With r2SCAN+DMFT at 600 K with a fixed double counting, we obtain for In₂CoY [Imma] a magnetic-ion share of the DMFT DOS at the gap edge where that share is smaller (0 if gapless or if a wide band sets the gap) of 0.00 % and an electronic heat capacity coefficient by DMFT of 27.6 mJ/(mol K²).
With PBEsol+DMFT at 600 K with a fixed double counting, we obtain for Ti₅S₂ [C2/c] a magnetic-ion share of the DMFT DOS at the gap edge where that share is smaller (0 if gapless or if a wide band sets the gap) of 0.00 % and an electronic heat capacity coefficient by DMFT of 18.48 mJ/(mol K²).
With r2SCAN+DMFT at 600 K with a fixed double counting, we obtain for In₅Cu₂Ni₂Co₆Ti₅ [I-4m2] (double counting: fixed, bands: r2scan, kelvin: 600) a magnetic-ion share of the DMFT DOS at the gap edge where that share is smaller (0 if gapless or if a wide band sets the gap) of 0.00 % and an electronic heat capacity coefficient by DMFT of 70 mJ/(mol K²).
Calculations on Zr3NbC4 [R-3m] with PBEsol+DMFT at 600 K with a fixed double counting yield a magnetic-ion share of the DMFT DOS at the gap edge where that share is smaller (0 if gapless or if a wide band sets the gap) of 0.00 % and an electronic heat capacity coefficient by DMFT of 5.36 mJ/(mol K²).